With r²SCAN, we obtain for La4Cu2N [C2/m] a convex hull distance ΔE_hull of 34 meV atom⁻¹, an atomisation energy per atom of 4.56 eV/atom, a N(E_F) of 0.65 per eV per atom, a band value of the electronic specific heat coefficient of 10.78 mJ/(mol K²) and a crystal density of 6.62 g/cm3.

With r²SCAN, we obtain for Th6AsSe2S3 [C2/m] a convex hull distance ΔE_hull of 2 meV atom⁻¹, an atomisation energy per atom of 6.24 eV/atom, a N(E_F) of 0.58 per eV per atom, a band value of the electronic specific heat coefficient of 16.4 mJ/(mol K²), a crystal density of 9.53 g/cm3 and a ΔH_f (incl. SOC) of -1.855 eV/atom.

With r²SCAN, we obtain for Ca3Pt2Au [P4/mmm] a convex hull distance ΔE_hull of 33 meV atom⁻¹, an atomisation energy per atom of 4.42 eV/atom, a N(E_F) of 0.30 per eV per atom, a band value of the electronic specific heat coefficient of 4.32 mJ/(mol K²), a crystal density of 9.00 g/cm3 and a ΔH_f (incl. SOC) of -0.864 eV/atom.

Calculations on NbV7Mo4 [P-1] with r²SCAN yield a convex hull distance ΔE_hull of 53 meV atom⁻¹, an atomisation energy per atom of 5.20 eV/atom, a N(E_F) of 1.15 per eV per atom, a band value of the electronic specific heat coefficient of 32.4 mJ/(mol K²) and a crystal density of 8.00 g/cm3.